compound  space group  system  method  remark  result  measured
magnesium tin vanadium chloride MgSnVCl6  P-31c  -  r2SCAN+U shifted to the HSE06 gap  -  onset of direct absorption at 1 per μm 3.46 eV; theoretical onset above band gap 0.11 eV; onset of direct absorption at 10 per μm 3.79 eV; direct absorption at 589 nm 0.00 per μm; efficiency of an ideal solar cell 0.5 μm thick by direct absorption 1.4 %  -
Y2BaSi2O7F2  P-1  O vacancy, 2i position, fractional coordinates 0.29, 0.55, 0.64  HSE06  further charges may be stable  transition level above valence band (+2/0) 3.60 eV; transition level below conduction band (+2/0) 3.33 eV; transition level above valence band (0/-1) 6.22 eV; transition level below conduction band (0/-1) 0.71 eV  -
CdSbAt  P21/m  -  r2SCAN+rVV10  -  field gradient Vzz (Cd) -9.05 ×10²¹ V/m²; field gradient's asymmetry (Cd) 0.24; field gradient Vzz (Sb) -31.0 ×10²¹ V/m²; field gradient's asymmetry (Sb) 0.49; quadrupole coupling size (Sb) 408 MHz; highest NQR line (Sb) 117 MHz  -
InBa2SbO  P2_1/m  -  r2SCAN+rVV10  -  mean phonon frequency (Ba) 85 cm-1; mean phonon frequency (In) 107 cm-1; mean phonon frequency (Sb) 93 cm-1; mean phonon frequency (O) 306 cm-1  -
V4Rh5Sb5  I-4  -  r2SCAN shifted to the HSE06 gap  -  theoretical onset above band gap 0.22 eV; onset of direct absorption at 10 per μm 1.63 eV; direct absorption at 589 nm 55 per μm; efficiency of an ideal solar cell 0.5 μm thick by direct absorption 26.7 %  -
TiCrP  P-62m  (0001) surface, ending in Cr3P2 over Ti3P and, on the other side, ending in Ti3P over Cr3P2  r2SCAN  -  mean surface energy 2.14 J/m²; mean tensile surface stress averaged over directions 2.0 N/m  -
GeSi2  P3m1  -  PBEsol  -  lowest optical phonon at the zone centre (negative if imaginary) 50.33 cm⁻¹  -
intermetallic Ti3TaPd2  P4/mmm  -  r2SCAN + spin-orbit coupling  -  magnetic anisotropy constant 0.29 MJ/m³; magnetic anisotropy energy 0.18 meV per magnetic atom  -
bismuth scandium oxide BiScO4  Cmmm  H interstitial  HSE06  -  transition level above valence band (+1/0) 1.74 eV; transition level below conduction band (+1/0) 0.01 eV  -
intermetallic Zr2Ni3  Cmcm  -  r2SCAN  -  shear modulus 38 GPa; Young's modulus 106 GPa  -
Ti8CoNi3  P4/mmm  -  r2SCAN  -  states at the Fermi level 0.69 per eV per atom  -
InBa2SbSe5  Cmc2_1  r2SCAN+rVV10 optimized structure  G0W0@r2SCAN  -  theoretical least direct gap 2.28 eV  -
intermetallic Nb10Ga3Sn3  Fmm2  -  r2SCAN  -  absorption of a small sphere in water (400 to 700 nm) 13 μm²/μm³; absorption of a small sphere in water (700 to 1350 nm) 4.6 μm²/μm³  -
orthorhombic SiSe2  Ibam  Mo substituting for Si, 1 in 12  rVV10  -  substitution energy 1.5 eV  -
magnesium zinc nickel oxide Mg2ZnNiO4  P2/m  -  r2SCAN+U shifted to the HSE06 gap  -  refractive index at long wavelengths 1.88; electronic permittivity 3.52; refractive index at 589 nm 1.91; birefringence at long wavelengths 0.003; birefringence at 589 nm 0.004; Abbe number 42  -
lanthanum iridium oxide La2IrO5  I4/m  -  r2SCAN  -  largest spin moment within a sphere 1.03 μB  -
Sc3MoC4  Immm  -  r2SCAN  -  states at the Fermi level per eV per atom of its element (Sc 3d) 0.32; states at the Fermi level per eV per atom of its element (Mo 4d) 0.69; states at the Fermi level per eV per atom of its element (C 2p) 0.22  -
GaCaSiN  P4/nmm  -  HSE06  -  volume 17 Å³/atom  -
lanthanum gold silicide La3Au4Si4  Immm  -  r2SCAN  -  electrons per atom (filled shells, La 5d) 2.2; band centre from the Fermi level (filled shells, La 5d) -2.50 eV; electrons per atom (filled shells, La 4f) 0.2; band centre from the Fermi level (filled shells, La 4f) -2.04 eV; electrons per atom (filled shells, Au 5d) 9.5; band centre from the Fermi level (filled shells, Au 5d) -5.36 eV  -
BaSiO3  R-3m  -  r2SCAN  -  formation energy -3.0 eV/atom  BaSiO3 (P212121): formation enthalpy -1623.6 kJ/mol, or -3.3655 eV/atom (298 K)
kieserite-type ZnSeO4·H2O  -  -  r2SCAN  -  electronic permittivity 2.94; ionic permittivity 4.63; refractive index 1.72; birefringence 0.100; reflectance below the gap 0.069; electronic polarisability 9.04 Å³ per formula unit  -
intermetallic ScAuAl  P-62c  (10-10) in-plane biaxial strain of +0.8%  PBEsol  -  density 8.146 g/cm³; mean distance to the nearest neighbour 2.706 Å; strain normal to the (10-10) plane -0.706 %  -
sodium copper manganese selenide NaCuMnSe2  P3m1  -  r2SCAN  -  hole mass (in the ab plane) 0.62 m_e; hole mass (along c) 20 m_e  -
intermetallic Ta5Mo4Ni  P4/mmm  -  r2SCAN  -  formation energy -0.2 eV/atom  -